First-principles data

Calculations on rhombohedral SnGa2Au4Sr (No. 166) with r²SCAN yield an unscreened plasma energy of the conduction electrons of 5.57 eV, a minimum unscreened ħω_p over polarizations of 2.20 eV, a lowest plasmon energy of 11.97 eV, a plasmonic FOM (−Re ε/Im ε) at 633 nm of 0.58, a solar absorptance αs (opaque) of 28 % and a T_lum (film thickness 10 nm) of 17 %.

Calculations on orthorhombic SrAgK2Cl5 (No. 36) with r2SCAN+rVV10 yield a volume of 28 Å^3/atom.

With r²SCAN, we obtain for orthorhombic MgCu2Se2 (No. 58) a B0 of 77 GPa.

With PBEsol+DMFT, we obtain for tetragonal AgNiMg2 (No. 123) a largest paramagnetic-state d-shell local moment at long times of 0.080 Bohr magnetons, a highest instantaneous on-site magnetic moment of the d electrons of 0.856 Bohr magnetons and a m*/m_band of 1.173.